DFT results

Sn3ZnSe4 (space group No. 38) was studied in DFT (PBEsol), where its lowest optical phonon at the zone centre (negative if imaginary) equals 41.28 cm⁻¹.
Within r2SCAN meta-GGA, LaSb3O9 (space group Cmcm) is found to have a nearest neighbours (Sb–O) of 1.93 Å and a nearest neighbours (La–O) of 2.43 Å.